DFT results

## V$_{3}$Ge$_{2}$Sn [Imm2, no. 44]
AM05 results
remark: doubtful: it relaxed to a cell whose proportions differ from the given one's by over 8%
cell volume: 211.0 Å³
number of atoms in the cell: 12
volume per atom: 17.59 Å³